First-principles data

chalcopyrite ZnGeAs2 (I-42d)
functional: PBE+D3(BJ)
conventional cell volume: 372.6 Å³
number of formula units Z: 4

In3Ti5 (#65)
functional: PET-MAD-S 1.6 (machine-learned potential)
volume of the unit cell (16 atoms): 297.6 Å³

Zn2SrGe2 (#139)
functional: GGA-PBE
unit cell volume: 210.4 Å³
number of atoms in the cell: 10

PH4I (#129)
functional: rVV10
volume of the unit cell (12 atoms): 182.2 Å³

In2SiO5 (#62)
functional: GGA-PBEsol
cell volume: 430.1 Å³
number of atoms in the cell: 32

Mo3Nb2N5 (#187)
functional: r²SCAN
volume of the unit cell: 103.9 Å³
number of atoms in the cell: 10
volume per atom: 10.39 Å³

Al3B3N4Sb2 (P3m1)
functional: rev-vdW-DF2
unit-cell volume (Z = 1): 149.9 Å³

GaIn4As2Sb3 (#8)
functional: PET-OMAD-S (machine-learned potential)
conventional cell volume: 613.8 Å³
number of atoms in the cell: 20
volume per atom: 30.69 Å³

Al3N2P (#156)
functional: PET-OMat-S (machine-learned potential)
volume of the conventional unit cell (12 atoms): 161.0 Å³
volume per atom: 13.42 Å³

Nb2SrBaO6 (#123)
functional: LDA
unit cell volume: 130.1 Å³
number of formula units Z: 1
volume per atom: 13.01 Å³

BN (Fmm2)
functional: rev-vdW-DF2
cell volume V: 72.11 Å³
number of formula units Z: 4
volume per atom: 9.014 Å³

V2Ti2CN3 (#65)
functional: r2SCAN+rVV10
volume of the conventional unit cell: 146.0 Å³
number of atoms in the cell: 16
volume per atom: 9.123 Å³